{"formula": "Ag2Hf(BO3)2", "sg": "C2/m", "xc": "r2SCAN+rVV10", "density [g/cm³]": 6.63, "decomposition energy ΔEd (compound minus competing phases) [meV/atom]": 51, "crystal binding energy relative to isolated atoms [eV atom⁻¹]": 6.13}
{"formula": "orthorhombic Cs5MnS4", "sg": "I222", "xc": "DFT-PBE", "density [g/cm³]": 3.37, "decomposition energy ΔEd (compound minus competing phases) [meV/atom]": 33, "crystal binding energy relative to isolated atoms [eV atom⁻¹]": 2.96}